{"formula": "CdZnSSe", "sg": "P3m1", "xc": "PET-OMat-S (machine-learned potential)", "conventional cell volume [Å³]": 99.51, "number of formula units Z": 1}
{"formula": "Gd-In-Al compound GdInAl₂", "sg": "P4/mmm", "xc": "PBEsol", "conventional cell volume [Å³]": 82.66, "number of atoms in the cell": 4}
{"formula": "Ag3CuSi2Te6", "sg": "P-1", "xc": "r2SCAN+rVV10", "cell volume [Å³]": 706.6, "number of formula units Z": 2}
{"formula": "Ag2In2GeS6", "sg": "Cc", "xc": "PBEsol", "volume of the conventional unit cell [Å³]": 993.9, "number of formula units Z": 4}
{"formula": "ordered Ga₀.₄Al₀.₆P₀.₄As₀.₆", "sg": "R3m", "xc": "MACE-MPA-0+D3(BJ) (machine-learned potential)", "unit cell volume (hexagonal axes, 30 atoms) [Å³]": 651.3}
{"formula": "C₁₀H₁₀Br₆IN₂P", "sg": "C2/m", "xc": "r2SCAN+D3(BJ)", "volume of the conventional unit cell (Z = 2) [Å³]": 959.8, "volume per atom [Å³]": 16.00}
{"formula": "aluminium chloride (AlCl₃)", "sg": "R-3", "xc": "vdW-DF2", "volume of the conventional unit cell (hexagonal axes, Z = 6) [Å³]": 561.0}
{"formula": "Mg8Pb3Si", "sg": "Pm-3m", "xc": "LDA", "unit cell volume [Å³]": 296.1, "number of formula units Z": 1}
{"formula": "potassium vanadium molybdenum oxide KVMoO₆", "sg": "Cm", "xc": "r2SCAN+rVV10", "cell volume [Å³]": 256.0, "number of atoms in the cell": 18}
{"formula": "K4OsO4", "sg": "C2/m", "xc": "r2SCAN", "unit cell volume [Å³]": 342.0, "number of atoms in the cell": 18, "volume per atom [Å³]": 19.00}
{"formula": "SnSi₄C₅", "sg": "R3m", "xc": "PBEsol", "cell volume (hexagonal axes) [Å³]": 342.0, "number of formula units Z": 3}
{"formula": "Y₄BSe₃", "sg": "Cmmm", "xc": "r2SCAN+SOC", "unit cell volume (Z = 2) [Å³]": 369.3, "volume per atom [Å³]": 23.08}